First-principles data

[r²SCAN+rVV10] Cu3Sn (001) on ZnSe (100): shortest interfacial contact distance = 2.43 Å, interface dipole Δ = -0.242 eV
[r²SCAN+rVV10] I-4 Ni3P(110) on I-42d MgGeAs2(001): shortest interfacial contact distance = 2.32 Å, interface dipole Δ = 0.0239 eV